We ran r2SCAN+U on PuCoAc2O8 [P-1] and found that its net spin moment is 0.25 Bohr magnetons per atom.